| Formula | Space group | Functional | Mean separation ⟨d⟩ between ruthenium and its 8 closest neighbors [angstrom] |
|---|---|---|---|
| Ru2IrZn6Pd3 | Cmmm | r²SCAN | 2.591 |